Computed values

Within HSE06+D3, C10H9BrClNO2 [P2_1, no. 4] is found to have a unit cell volume (Z = 2) of 518.5 Å³.

Within HSEsol, Ti2V3O10 [Pmn21] is found to have a unit cell volume (Z = 2) of 293.1 Å³ and a volume per atom of 9.770 Å³.

BaAu [Pnma, no. 62] was studied in r²SCAN+rVV10, where its unit cell volume equals 260.5 Å³ and its number of atoms in the cell equals 8.

Within r²SCAN+rVV10, BeB2 [F-43m] is found to have a unit cell volume of 79.80 Å³ and a number of formula units Z of 4.

Within DFT (r2SCAN), Gd3Co [Pnma, no. 62] is found to have a unit cell volume of 427.7 Å³ and a number of atoms in the cell of 16.

CdIn2Zr2S8 [Imm2, no. 44] was studied in DFT (r2SCAN), where its unit cell volume equals 622.4 Å³, its number of atoms in the cell equals 26 and its volume per atom equals 23.94 Å³.

Rh2Sn3Pb [Fmm2, no. 42] was studied in CHGNet 0.3.0 (machine-learned potential), where its unit cell volume equals 508.4 Å³, its number of formula units Z equals 4 and its volume per atom equals 21.18 Å³.

K2RuF6 [P-3m1, no. 164] was studied in DFT (LDA), where its unit cell volume equals 118.1 Å³ and its number of formula units Z equals 1.